Calculated properties

| Formula | Space group | System | Theory | Sn Mössbauer isomer shift with respect to CaSnO₃ or SnO₂ [mm/s] | Sn quadrupole splitting [mm/s] | Principal component of the electric field gradient at the tin site [×10²¹ V/m²] | tin electric field gradient (EFG) asymmetry parameter |
|---|---|---|---|---|---|---|---|
| Li2NpSnSe4 | P2/m | 119Sn Mössbauer spectrum | r2SCAN meta-GGA | 3.79 | -0.15 | 1.77 | 0.44 |